Computed values

- PtTa (Pmma): r²SCAN elastic constant C44 53.4 GPa, elastic constant C55 119 GPa, elastic constant C66 109 GPa